rhombohedral Pb7S5Se2 (space group R-3m) was studied in HSE06 (remark: doubtful), where its direction-averaged hole mass m_h (harmonic mean) equals 0.144 m₀. trigonal PbBeZn2S4 (space group P3m1) was studied in LDA, where its direction-averaged hole mass m_h (harmonic mean) equals 0.743 m₀. Within r2SCAN, tetragonal NaTaN2 (space group I-42d) is found to have a direction-averaged hole mass m_h (harmonic mean) of 1.427 m₀. Within r2SCAN+D3(BJ), monoclinic C28H22O2S4 (space group P2_1/c) is found to have a direction-averaged hole mass m_h (harmonic mean) of 1.629 m₀. Within r2SCAN, monoclinic AgCa2Br5 (space group C2/c) (remark: doubtful) is found to have a direction-averaged hole mass m_h (harmonic mean) of 0.960 m₀. Within PBEsol+SOC, orthorhombic GaHI (space group Immm) is found to have a direction-averaged hole mass m_h (harmonic mean) of 0.301 m₀. cubic HfAuAl (space group F-43m) was studied in PBEsol (remark: doubtful), where its direction-averaged hole mass m_h (harmonic mean) equals 1.048 m₀. trigonal RaAs2O6 (space group P-31m) was studied in TPSS (remark: doubtful), where its direction-averaged hole mass m_h (harmonic mean) equals 2.167 m₀. ZnSbI (space group Cmcm) was studied in TASK, where its direction-averaged hole mass m_h (harmonic mean) equals 0.308 m₀. orthorhombic PbCd3SeTe3 (space group Pmm2) (-0.5% biaxial strain in the (001) plane) was studied in HSE06 (remark: doubtful: two programs disagree under PBEsol), where its direction-averaged hole mass m_h (harmonic mean) equals 1.377 m₀. Within r2SCAN, rhombohedral SrLa2SnO6 (space group R3) (-1% biaxial strain in the (0001) plane) (remark: doubtful) is found to have a direction-averaged hole mass m_h (harmonic mean) of 1.751 m₀. Within r2SCAN, H4MnO2Cl2 (space group C2/m) (-3% uniaxial strain along [001]) (remark: not the ground state; doubtful) is found to have a direction-averaged hole mass m_h (harmonic mean) of 1.933 m₀. monoclinic Y2Cu2Te3S (space group Cm) was studied in HSE06, where its direction-averaged hole mass m_h (harmonic mean) equals 0.268 m₀ and its mixing enthalpy with respect to P3m1 YCuS2 and P3m1 YCuTe2 equals 50.97 meV/atom. monoclinic MgZnHg4Se6 (space group Cm) was studied in HSE06, where its direction-averaged hole mass m_h (harmonic mean) equals 0.176 m₀ and its mixing enthalpy with respect to Imm2 MgHg2Se3 and Imm2 ZnHg2Se3 equals 0.487 meV/atom. Within r2SCAN+rVV10, Cu2MgSiSe2Te2 (space group C2) is found to have a direction-averaged hole mass m_h (harmonic mean) of 0.367 m₀. Within r2SCAN, LuHfSbO6 (space group P312) (remark: doubtful: two programs disagree under PBEsol) is found to have a direction-averaged hole mass m_h (harmonic mean) of 2.680 m₀. La2PbI2 (space group R-3m) (-0.5% biaxial strain in the (001) plane) was studied in r2SCAN+D3(BJ), where its direction-averaged hole mass m_h (harmonic mean) equals 0.662 m₀, its median optical transition energy E_med equals 1.802 eV, its strain energy equals 0.379 meV/atom and its ⟨σ_∥⟩ (tension positive) equals -0.291 GPa. Within GLLB-SC, SnSi5 (space group C222) is found to have a direction-averaged hole mass m_h (harmonic mean) of 0.206 m₀. Within r2SCAN, wurtz-kesterite Ag2ZnSiS4 (+1% uniaxial strain along [001]) is found to have a direction-averaged hole mass m_h (harmonic mean) of 0.923 m₀, a strain energy of 0.330 meV/atom and a tension-positive uniaxial stress of 0.546 GPa. monoclinic Al2Ti2O7 (space group C2/m) was studied in SCAN+rVV10, where its direction-averaged hole mass m_h (harmonic mean) equals 1.458 m₀. Within PBEsol, tetragonal K2BaTa2O7 (space group I4/mmm) (on the lattice of K2SrTa2O7) is found to have a direction-averaged hole mass m_h (harmonic mean) of 1.569 m₀. rhombohedral In2Al5P3As4 (space group R3m) (at 3 GPa) was studied in r2SCAN, where its direction-averaged hole mass m_h (harmonic mean) equals 0.294 m₀.